Calculated properties

InGaAl4Bi2Sb4 in Cm by PET-OMAD-S (machine-learned potential) -> incompressibility 45 GPa
Zr2Mn2Sn in #65 by r²SCAN -> incompressibility 91 GPa
Be2Cm2GeO7 in #113 by r²SCAN -> average electron effective mass 0.46 m₀
Rb2HfF6 in #164 by r²SCAN -> ω_max 590 1/cm, phonon band center 210 1/cm, Debye temperature from the mean phonon frequency 404 K, largest frequency gap in the phonon band structure 192 1/cm, ZPVE 39.1 meV per atom, specific heat cv at 298 K 0.429 J/(g K)